Computed values

When BaSrIn2O6 [Fm-3m] is calculated with DFT-r2SCAN, the cell volume (40 atoms) is 585.3 Å³.

When Mg3N2 [P63/mmc] is calculated with PET-MAD-S 1.6 (machine-learned potential), the cell volume is 124.2 Å³ and the number of formula units Z is 2.

We ran DFT-r2SCAN on Sn12As2P7 [P-3m1] and found that its cell volume (Z = 1) is 496.4 Å³.

We ran DFT (LDA) on NbMo [I41/amd] and found that its cell volume (Z = 8) is 254.2 Å³.

We ran DFT-r2SCAN on La2Cu2Te [R-3m] and found that its cell volume (hexagonal axes) is 396.1 Å³ and its number of atoms in the cell is 15.

We ran DFT-r2SCAN on Hf7SiO16 [F-43m] and found that its cell volume is 1035 Å³ and its number of atoms in the cell is 96.

When Ce5CO4 [I4/m] is calculated with DFT-r2SCAN, the cell volume (Z = 2) is 325.4 Å³ and the volume per atom is 16.27 Å³.

We ran r²SCAN+rVV10 on TlNBr [P21/c] and found that its cell volume (Z = 4) is 394.1 Å³.

We ran DFT-r2SCAN on Zr2NbFe5B2 [P4/mbm] and found that its cell volume is 237.0 Å³ and its number of formula units Z is 2.

We ran r²SCAN+D4 on AlSiTe3 [P-31m] and found that its cell volume (Z = 2) is 293.9 Å³.

We ran DFT-r2SCAN on BaNi2Fe2N4 [P2] and found that its cell volume (Z = 8) is 1050 Å³.

When RaAuH2 [P4/mbm] is calculated with DFT-r2SCAN, the cell volume is 152.6 Å³ and the number of formula units Z is 2.

When Fe5B2Ga [I4/mcm] is calculated with SevenNet-l3i5 (machine-learned potential), the cell volume (Z = 4) is 333.5 Å³ and the volume per atom is 10.42 Å³.

When ScMn6Ga2Ge4 [P-6m2] is calculated with DFT-r2SCAN, the cell volume is 193.7 Å³, the number of formula units Z is 1 and the volume per atom is 14.90 Å³.

When Ce2FeCo3P4 [C222] is calculated with DFT-PBEsol, the cell volume is 276.4 Å³, the number of atoms in the cell is 20 and the volume per atom is 13.82 Å³.

When Sb2O3 [Cmcm] is calculated with rev-vdW-DF2, the cell volume (Z = 8) is 684.9 Å³.